DFT results

r2SCAN predicts that cobalt-tungsten-boron glass (55 at.% Co, 15 at.% W and 30 at.% B) (remark: a learned potential made the glass) has a density of 10.6 g/cm^3.
r2SCAN gives VWFe (P4/nmm, No. 129) an electric field gradient V_zz at Fe of -2.91 ×10²¹ V/m² and an EFG asymmetry (Fe) of 0.00.
r2SCAN+U predicts that Li₂CrP₂O₇ (P2₁, No. 4) has an electric field gradient V_zz at Cr of -2.94 ×10²¹ V/m², an EFG asymmetry (Cr) of 0.39, a Cr quadrupolar coupling magnitude of 10.7 MHz and a highest-frequency Cr NQR line of 5.46 MHz.
r2SCAN + SOC predicts that ordered Ga₀.₇₅Al₀.₂₅P (I-42m, No. 121) has a σ_a/τ (undoped, 900 K) of 0.00014 ×10¹⁸ per Ω m s and a ratio of c-axis electrical conductivity to relaxation time at 900 K without doping of 0.00014 ×10¹⁸ per Ω m s.
r2SCAN predicts that Pt2Ga2Si (P-3m1) has a density of 11.55 g/cm^3, an energy relative to competing phases of 150 meV/atom, a cohesion energy of 4.86 eV atom⁻¹ and an electronic density of states at the Fermi level N(E_F) of 0.30 per eV per atom.
r2SCAN predicts that BaZrPt (P4/nmm, No. 129) has an imaginary part of the interband dielectric function at 0.5 eV of 18, an imaginary part of the interband dielectric function at 0.75 eV of 16, an imaginary part of the interband dielectric function at 1 eV of 14, an imaginary part of the interband dielectric function at 1.25 eV of 17, an imaginary part of the interband dielectric function at 1.5 eV of 22 and an imaginary part of the interband dielectric function at 2 eV of 12.
r2SCAN gives substitutional Au paired with Cr at an interstitial site in Si a (+/0) charge transition level above the VBM of 0.12 eV and a (0/-) charge transition level above the VBM of 0.83 eV.
r2SCAN gives KNa₃(SeO₃)₂ (P-3, No. 147) an occupation n_3p per K atom of 6.0, an occupied K 3p band center relative to the valence band maximum of -11.86 eV, an occupation n_4p per Se atom of 2.2, an occupied Se 4p band center relative to the valence band maximum of -4.65 eV, an occupation n_2p per O atom of 5.0 and an occupied O 2p band center relative to the valence band maximum of -2.20 eV.
r2SCAN+U gives Ba₃MnTa₂O₉ (P-3m1, No. 164) a Pugh's ductility index (B/G) of 1.84, a longitudinal elastic wave velocity (v_l) of 5.76 km/s, a S-wave velocity V_S of 3.23 km/s, a mean sound speed of 3.59 km/s, a Θ_D of 443 K and a minimum lattice contribution to the thermal conductivity of 1.2 W/(m K).
r2SCAN predicts that BaCa₆Mg (R-3m, No. 166) has an unscreened plasma energy of the conduction electrons of 2.60 eV, a minimum unscreened ħω_p over polarizations of 2.21 eV, a lowest bulk plasmon energy of 4.15 eV, an optical transparency window width ΔE above the plasmon of 0.00 eV, a −ε_1/ε_2 at 633 nm of 1.6 and a fraction of incident sunlight absorbed by an opaque specimen of 27 %.
r2SCAN + SOC predicts that CaAl₂Si₂O₈ (P-3c1, No. 165) has a SOC-induced valence-band spin splitting of 0.00 meV, a valence-band spin-splitting constant of 0.00 eV Å, a spin splitting of the conduction band of 0.00 meV and a spin-splitting strength α in the conduction band of 0.00 eV Å.
r2SCAN predicts that LaNiRhGe₂ (I-4m2, No. 119) has an E_form of -0.79 eV atom⁻¹.
HSE06 predicts that MnRu₂Sn (P4/mmm, No. 123) has a total magnetic moment per atom of 0.90 μB/atom.
r2SCAN gives Sr₂Fe₃O₃S₂ (Pbam, No. 55) a total magnetic moment per atom of 0.00 μB/atom.
PBEsol gives MgMnPt6 (P4/mmm) a plasma frequency of the majority-spin carriers of 3.8 eV, a majority-spin electronic density of states N_↑(E_F) of 0.45 per eV per atom, an EPC constant λ (majority spin) of 0.34, a majority-spin transport electron-phonon coupling constant of 0.34, an ω_p for minority-spin electrons of 3.6 eV and a minority-spin density of states at the Fermi level of 0.33 per eV per atom.
In experiments on MoS2 (phase not stated), the Young's modulus is 270 GPa (ultrathin 2D layer). GFN1-xTB (tight binding) predicts that MoS₂ (R-3m, No. 166) (remark: doubtful: it relaxed to a cell whose proportions differ from the given one's by over 8%) has an average DOS within approximately ±0.2 eV of the Fermi level of 0.590 states/eV per atom, an average Fermi velocity of 2.697 10⁵ m/s, a G_VRH of 11.01 GPa, a Young's modulus E in the Hill approximation of 29.97 GPa, an elastic modulus C11 of 67.92 GPa and an elastic modulus C12 of 18.09 GPa.